Computed values

interface of BaTiO3 with PbTiO3, strained to SrTiO3 (001) / a dielectric-dependent hybrid+SOC (remark: this method failed a lab check: barrier for electrons) / electron barrier from the first layer into the second 0.093 eV